Compound, Symmetry, Functional, Magnetic moment [μB/atom]
VRh, Pm-3m, r2SCAN+rVV10, 0.98
Na₂PuZrTe₄, No. 10, r2SCAN+rVV10, 0.00
V5Se4S4, C2/m, DFT (r2SCAN), 0.69
Hf₃Zr₃MnTe₂, No. 189, DFT (r2SCAN), 0.28